## Cu₂HfCl₆ in C2/c
r2SCAN+rVV10 results
mean atomic volume: 25 Å3/atom